First-principles data

| compound | space group | case | functional | remark | formation energy [eV/atom] | measured |
|---|---|---|---|---|---|---|
| SiI₄ (tetraiodosilane) | Pa3̄, no. 205 | - | rev-vdW-DF2 | - | -0.3 | formation enthalpy = -199 kJ/mol, or -0.412 eV/atom (298 K) |
| Zr₂TiNbN₄ | P6̄m2, no. 187 | - | PBEsol | - | -1.7 | - |
| Y₅Pd₄Au | P4/mmm, no. 123 | - | r²SCAN | - | -0.9 | - |
| Y5P | R-3m | - | LDA | doubtful: it includes the strain energy of another functional's geometry | -0.4 | - |
| Sr₂ScTiO₆ | C2/m, no. 12 | - | r²SCAN | - | -3.3 | - |
| La₆RhZn₅ | Immm, no. 71 | - | r²SCAN | - | -0.4 | - |
| antifluorite magnesium germanide | Fm3̄m, no. 225 | - | r²SCAN | - | -0.4 | formation enthalpy = -115 kJ/mol, or -0.399 eV/atom (CaF2 type (C1), 298 K) |
| Cs₂FeTiS₄ | Fddd, no. 70 | - | r²SCAN+rVV10 | - | -1.4 | - |
| Ta4BeB3 | Amm2 | - | r²SCAN | - | -0.8 | - |
| Fe2Ge3 | Pcca | - | r²SCAN | - | 0.1 | - |
| KYSn4S10 | C2/m | - | r²SCAN+rVV10 | - | -0.9 | - |
| MgNi4Cd2Sn | P4/mmm | - | PBEsol | - | -0.1 | - |
| Ta₂TiSiC₄ | P3m1, no. 156 | P3m1 order with 20% unlike pairs | PBEsol | - | 0.0 | - |
| CsMnOsO₆ | P3̄1m, no. 162 | - | PBEsol | - | -1.3 | - |
| CuFeO₃ | R3̄, no. 148 | - | r²SCAN | - | -1.1 | - |
| brownmillerite-type dicalcium ferrite | - | - | rev-vdW-DF2 | - | -2.3 | formation enthalpy = -2124.2 kJ/mol (298 K) |